| Crystal | Space group | Method | Result |
|---|---|---|---|
| Sc₂OSeTe | R3m | PBEsol | cell volume (hexagonal axes) 284.4 Å³; number of formula units Z 3 |
| hexagonal Pd2Ge | P-62m | r2SCAN | cell volume V 135.5 Å³; number of atoms in the cell 9 |
| CsBaSb | P4/nmm | PET-OMat-S+D3(BJ) (machine-learned potential) | volume of the conventional unit cell 316.9 Å³; number of atoms in the cell 6 |
| LuTaO4 | I41/a | r2SCAN | unit cell volume 284.4 Å³; number of formula units Z 4 |
| Pb2CdSnTe4 | P4mm | PBEsol | conventional cell volume 250.3 Å³; number of atoms in the cell 8 |
| Cd₂Hg₃STe₄ | R3m | r2SCAN | volume of the unit cell (hexagonal axes, 30 atoms) 999.3 Å³; volume per atom 33.31 Å³ |
| HBr phase III | Cmc21 | vdW-DF-cx | conventional cell volume 172.9 Å³; number of formula units Z 4 |
| Hf2Ga3 | Cmcm | PBEsol | conventional cell volume 346.3 Å³; number of formula units Z 4 |
| SiO₂ | Cc | r2SCAN | unit cell volume 361.3 Å³; number of formula units Z 8; volume per atom 15.06 Å³ |
| Ca₂SF₂ | I4/mmm | PBEsol | conventional cell volume (Z = 2) 161.2 Å³ |
| Ce2Fe15Ga2 | R-3m | r2SCAN | volume of the unit cell (hexagonal axes) 807.1 Å³; number of formula units Z 3; volume per atom 14.16 Å³ |
| Ni₄GeSi | C2/m | PBEsol | unit cell volume 151.0 Å³; number of atoms in the cell 12; volume per atom 12.58 Å³ |